DFT results

SiSn (12.5% Sn)/Ge heterojunction grown on Ge(001) by HSE06 + spin-orbit coupling => electron barrier from the first layer into the second 0.484 eV, calculated second layer's gap 0.716 eV
Cd1 Mg1 Te2 (P3̄m1) by GGA-PBEsol => volume 26.6 Å³ per atom
Ca1 Pt3 Sc2 (P4/mmm) by r²SCAN => calculated band gap 0.00 eV
Al1 Cu1 Ni1 (Cmcm) by r²SCAN => lowest optical phonon at the zone centre (negative if imaginary) 82.69 cm⁻¹
In15 Mg4 Sr1 (P4/mmm) by r²SCAN => absorption of a small sphere in water (400 to 700 nm) 5.1 μm²/μm³, absorption of a small sphere in water (700 to 1350 nm) 1.0 μm²/μm³
Bi1 K1 Po2 (R3̄m) by r2SCAN+rVV10 shifted to the HSE06 gap => calculated onset above band gap 0.14 eV, onset of direct absorption at 10 per μm 1.53 eV, direct absorption at 589 nm 32 per μm, efficiency of an ideal solar cell 0.5 μm thick by direct absorption 26.0 %
Al2 Ba3 La1 O8 (P2/c) by r²SCAN => gap slope with pressure 74.5 meV/GPa, calculated gap slope with log volume -5.66 eV, calculated least direct gap slope with log volume -5.18 eV, log moment slope with log volume 0.06, hydrostatic bulk modulus 76.0 GPa
C3 Nb2 W2 (C2/m) by RPA@r2SCAN => formation energy -0.27 eV per atom
La1 O9 Ta3 (Pnma), Mn substitutional on Ta (MnTa), site 4a at 0 0 0 by r2SCAN with HSE06 band edges (remark: further charges may be stable) => unpaired electrons (charge 0) 2, unpaired electrons (charge -1) 3, unpaired electrons (charge -2) 4, unpaired electrons (charge -3) 5
Mo1 Rh1 Zr6 (I4/mmm) by r²SCAN => unscreened plasma energy of free electrons 4.00 eV, least unscreened plasma energy over polarisations 3.08 eV, lowest plasmon 16.45 eV, sunlight absorbed by an opaque piece 37 %, daylight through a 10 nm film 17 %, width of hyperbolic range 0.00 eV
ScTaO4 (Pnc2), N on O's site, site 4c at 0.34 0.74 0.56 by HSE (remark: further charges may be stable) => transition level above valence band (+3/+2) 1.37 eV, transition level below conduction band (+3/+2) 3.87 eV, transition level above valence band (+2/-1) 1.84 eV, transition level below conduction band (+2/-1) 3.40 eV
Cd1 S2 Zn1 (Pmc2₁), Li substitutional on Zn (LiZn) by HSE (remark: further charges may be stable) => transition level above valence band (+1/-1) 0.20 eV, transition level below conduction band (+1/-1) 2.42 eV
Ag1 Ge1 Yb1 (P6̄2m) by vdW-DF3-opt2 => formation energy -0.53 eV per atom
Au6 Mg1 Zr2 (C2/m) by r²SCAN => electrons per atom (filled shells, Zr 4d) 3.2, band centre from the Fermi level (filled shells, Zr 4d) -2.80 eV, electrons per atom (filled shells, Au 5d) 9.6, band centre from the Fermi level (filled shells, Au 5d) -5.00 eV
Nd2Zr2O7 (Fd-3m) by HSE (remark: 4f levels left out) => calculated band gap 5.20 eV
Ca2YCu9 (R-3m) by r²SCAN => volume 15.7 Å³ per atom